DFT results

Ag3Ga in P-6m2 | DFT-PBEsol | unit-cell volume: 65.90 Å³ | number of atoms in the cell: 4
NbO2 in C2/m | DFT-PBEsol | cell volume V: 324.2 Å³ | number of formula units Z: 8